Computed values

Task: estimate the r²SCAN result for La2O2(CO3) (lanthanum oxycarbonate) in #15.
Answer: constant-volume heat capacity (Cv, 50 K) 29.6 J/(mol K), constant-volume heat capacity (Cv, 100 K) 73.6 J/(mol K), constant-volume heat capacity (Cv, 200 K) 120.8 J/(mol K), constant-volume heat capacity (Cv, 298 K) 144.0 J/(mol K), constant-volume heat capacity (Cv, 600 K) 175.2 J/(mol K) and constant-volume heat capacity (Cv, 1000 K) 188.8 J/(mol K)